Computed values

r²SCAN predicts that C₃InZr₄ in P6₃/mmc, no. 194 has a worst-axis resistivity scaling figure of merit ρ0 × λ of 92.6 ×10⁻¹⁶ Ω m².
r²SCAN gives GaSc₃Te₂ in C2/m, no. 12 an enthalpy of formation of -1.09 eV atom⁻¹.
GGA-PBEsol predicts that ordered Sc₀.₂Ga₀.₈N in I4/m, no. 87 has a lowest optical phonon frequency at Γ (imaginary shown as negative) of 61.54 cm^-1, an average high-frequency dielectric constant of 8.850 and a n∞ (orientational average) of 2.975.
r²SCAN predicts that ScZrPdCu in F-43m has an average Bader volume of Sc of 11.0 Å3, an average Bader volume of Zr of 15.2 Å3, an average Bader volume of Pd of 25.1 Å3 and an average Bader volume of Cu of 19.7 Å3.
r²SCAN gives Ca5Al in Cmmm a plasma energy of 2.66 eV, an rms Fermi velocity ⟨v_F²⟩^(1/2) of 3.46 ×10⁵ m/s, a ρλ of 28.6 ×10⁻¹⁶ Ω m², a lowest Drude plasma frequency of 2.34 eV, an ωp,max of 3.09 eV and a resistivity–mean free path product along the best axis of 22.3 ×10⁻¹⁶ Ω m².
r²SCAN predicts that Al₂Rh₂Si in P-3m1, no. 164 (on the lattice of Co2Al2Si) has a density of states within about 0.2 eV of the Fermi energy of 0.314 states/eV per atom, a Hill shear modulus of 112.0 GPa, a VRH-averaged elastic modulus E of 302.9 GPa, a C11 of 482.5 GPa, a C12 of 300.0 GPa and a C13 of 243.3 GPa.
r²SCAN gives Br₃Li₁₃N₁₀P₄ in Fm-3m, no. 225 an E above hull of 0.0 meV/atom, a cohesive energy of 3.95 eV atom⁻¹ and a mass density of 2.88 g cm⁻³.
G₀W₀@r2SCAN, with spin-orbit coupling where it matters, averaged at 300 K, over all directions gives Zn2Ge3O8 in P4332 an average hole effective mass (G0W0) of 3.28 m_e.
HSE predicts that BiMn₃O₈ in P4₃32, no. 212 has a calculated energy gap of 1.59 eV.
r2SCAN+D3(BJ) gives ordered HfSe₁.₇₅Te₀.₂₅ in P3m1, no. 156 a length of lattice vector a of 3.767 Å and a cell parameter along the c axis of 25.14 Å.
r²SCAN gives BaMgO₂ in Cmcm, no. 63 (at 300 K) a single-grain lattice thermal conductivity κl (a axis, 100 nm grain) of 6.3 W/(m K), a grain-interior phonon thermal conductivity parallel to b at 100 nm grain size of 3.1 W/(m K) and an intragrain lattice thermal conductivity along c for a grain size of 100 nm of 5.1 W/(m K).
r²SCAN predicts that CoNi5Zn6 in Cmmm has a Fermi-level density of states of 0.30 per eV per atom.